Computed values

Compound	Symmetry	System	Functional	Remark	Result
V5Mo4Rh	P4/mmm	-	r2SCAN	-	product of resistivity and electron mean free path along the least favourable axis 18.9 ×10⁻¹⁶ Ω m²
MnRhSnTi	No. 216	-	PET-OMat-S (machine-learned potential)	-	wavenumber of the lowest-lying optical phonon at the Brillouin zone centre (negative if imaginary) 202.7 cm⁻¹
Pt₂S₂Se₄Sn	No. 156	neutral S-on-Pt antisite defect (SPt) (next to 6 Se), 36-atom cell, from the pure elements	r2SCAN+D3(BJ)	-	E_form 2.3 eV
SrAl2SiS6	C2/c	-	r2SCAN+rVV10	-	bulk modulus B_0 32 GPa
CuIn2AsTe2	I-4m2	-	r2SCAN	without scattering by electrons	lattice thermal conductivity κ_a at 300 K from r2SCAN BTE calculations 9.75 W/(m·K); r2SCAN lattice thermal conductivity κ_L in the b direction at 300 K from the phonon Boltzmann equation 9.75 W/(m·K); phonon thermal conductivity along the c axis at 300 K from r2SCAN Boltzmann transport calculations 6.75 W/(m·K); mean κ_lat at 300 K with no phonon–isotope scattering (r2SCAN phonon BTE) 8.84 W/(m·K); lattice thermal conductivity along the most conductive direction at 300 K (BTE, r2SCAN) 9.75 W/(m·K)
HfTa2C3	Immm	-	PBEsol + spin-orbit coupling	-	superconducting pairing gap 0.59 meV; superconducting gap spread 24 %; London magnetic penetration depth 37 nm; coherence length ξ 180 nm; electronic heat capacity coefficient renormalised by electron-phonon coupling 6.4 mJ/(K² mol of formula units); N(E_F) for both spins 0.28 per eV per atom
Ga3AlAs2Sb2	Pmm2	+0.8% biaxial strain in the (100) plane	TM	-	computed band gap E_g 0.2 eV
anatase TiO2	I41/amd	F on O's site next to a vacancy of Ti	HSE06	the host may rearrange around v_Ti(0)	pairing energy (Fermi energy at mid-gap, isolated defects minus complex) 0.66 eV
MnNi4Zn5	P4/mmm	-	r2SCAN	-	product of resistivity and electron mean free path along the least favourable axis 13.7 ×10⁻¹⁶ Ω m²
LaOI/PtSSe bilayer	-	-	HSE06 with r2SCAN's spin-orbit shift	-	computed E_g(PtSSe) 2.11 eV; computed E_g(LaOI) 4.50 eV
majindeite (Mg₂Mo₃O₈)	-	Lu substituting for Mg (LuMg) (4-fold site), 1 in 4	HSE06	doubtful: this method may have relaxed the cell to another structure than the given one	computed max. energy gap near E_F 1.311 eV; computed energy separation between the highest filled and lowest empty states 0.000 eV
Li2TiSe3	C2/m	-	r2SCAN	-	computed band gap E_g 0.7 eV
CuAlSTe	Ama2	-	PBEsol	doubtful: it relaxed to a cell whose proportions differ from the given one's by over 8%	ΔH_f -0.5 eV per atom
Ca₃Si₄Zn₄	No. 71	-	r2SCAN	-	Drude plasma frequency 3.47 eV; Fermi velocity v_F (rms) 6.13 ×10⁵ m/s; electrical resistivity times electron MFP 26.4 ×10⁻¹⁶ Ω m²; lowest Drude plasma frequency 1.52 eV; plasma frequency along the direction where it is highest 4.18 eV; ρλ product along the best axis 18.7 ×10⁻¹⁶ Ω m²
L12 AuCu₃	-	Nb substituting for Cu (NbCu), 1 in 24	r2SCAN	-	length of lattice vector a 3.759 angstrom; ⟨d⟩ from the doped site to its 12 NNs 2.697 angstrom; volume change per atom 1.770 %
Au₃CuZn	No. 15	-	r2SCAN	-	product of resistivity and electron mean free path along the least favourable axis 11.3 ×10⁻¹⁶ Ω m²
Ca4In2Ga2P3N	I4mm	-	r2SCAN	-	atomic volume 23 Å³/atom
P63/mmc PdTe(0001) on R-3 NiTiO3(0001)	-	-	r2SCAN+rVV10 with HSE06 band edges	this method failed a lab check: a barrier's change between two metals on one substrate	barrier height Φ_Bn 2.17 eV; barrier height Φ_Bp 2.00 eV
Mg2(SeO3)F2	Pnma	Cl on O's site, site 4c at 0.16 0.25 0.1	r2SCAN with HSE06 band edges	-	emission FWHM at 300 K for electron capture in charge state +1 0.86 eV
SbB2O3F3	C2	-	r2SCAN+rVV10	-	atomic volume 12 Å³/atom
Ba₅Sr₂	No. 166	-	PBEsol	-	atomic volume 56 Å³/atom
AgPdF4	I4/mcm	-	r2SCAN	-	optical reflectivity R at 450 nm 9 %; optical reflectivity R at 550 nm 23 %; optical reflectivity R at 633 nm 19 %; optical reflectivity R at 650 nm 18 %
Ge₂MoTi₂	No. 127	-	r2SCAN	-	smallest germanium–germanium separation d_min 2.49 angstrom; minimum titanium–germanium bond distance d_min 2.55 angstrom; minimum molybdenum–germanium bond distance d_min 2.59 angstrom
B₄TaV	No. 191	-	r2SCAN	metallic, and in good metals electrons carry most of the heat	electronic thermal conductivity from the Wiedemann–Franz law at 300 K 67 W/(m·K); ratio of bulk to shear moduli (K/G) 1.22; longitudinal wave velocity 8.03 km/s; speed of sound (transverse waves) 5.02 km/s; Debye sound velocity v_D 5.53 km/s; Debye characteristic temperature 808 K; minimum phonon thermal conductivity 2.4 W/(m·K)